Computed values

| Formula | Space group | Theory | Remark | Result |
|---|---|---|---|---|
| Ba2RuRhGa6 | No. 71 | r²SCAN | - | ΔE_hull 35 meV per atom; E_coh 3.84 eV atom⁻¹; DOS at E_F 0.42 per eV per atom; γ_band 9.9 mJ/(mol K²); density 6.64 g cm⁻³ |
| (Ta2O5)0.396(SiO2)0.313(Al2O3)0.097(TiO2)0.194 glass | - | r2SCAN+rVV10 | a learned potential made the glass | vibrational entropy at 300 K 2.16 k_B per atom; vibrational zero-point energy 81.0 meV per atom |
| TaNiAgAl | No. 216 | PBEsol+DMFT | - | linear specific heat coefficient γ 7.380 mJ/(mol K²) |
| Mo2Si2O7 | P21/c | r2SCAN+U, quasi-harmonic to first order, at constant pressure, with the electrons' part, if any | - | isobaric heat capacity Cp at 300 K from r2SCAN with a Hubbard U correction 184 J/(mol K) |